DFT results

We ran r2SCAN on orthorhombic MgScAlO4 [Imma, #74] and found that its cell volume V is 299.9 Å³ and its number of atoms in the cell is 28.
We ran r2SCAN on SrAu2 [P6/mmm] and found that its cell volume V (Z = 1) is 76.42 Å³.
We ran r2SCAN on Ca3ZnAl4O10 [Pca21] and found that its cell volume V (Z = 4) is 917.3 Å³.
We ran PBEsol on Ag2Ge [P-1] and found that its cell volume V (6 atoms) is 102.1 Å³.
When Sn3Pb3Si2 [P3m1] is calculated with PBE, the cell volume V (Z = 1) is 277.6 Å³.
When alpha-NaS [P-62m] is calculated with SCAN, the cell volume V (12 atoms) is 265.8 Å³.
We ran r2SCAN on monoclinic La4CSeS2 [P2/m, #10] and found that its cell volume V is 203.3 Å³ and its number of formula units Z is 1.
When Sc2SnS [R-3m] is calculated with r2SCAN, the cell volume V (hexagonal axes, 12 atoms) is 249.4 Å³.